DFT results

* tetragonal LaMnFeSi2 (lanthanum manganese iron silicide) (I-4m2): DFT-r2SCAN unit cell volume (10 atoms) 176.9 Å³, volume per atom 17.69 Å³
* monoclinic La2CoHfO6 (lanthanum cobalt hafnium oxide) (P2_1/c): r²SCAN+U unit cell volume 265.4 Å³, number of atoms in the cell 20, volume per atom 13.27 Å³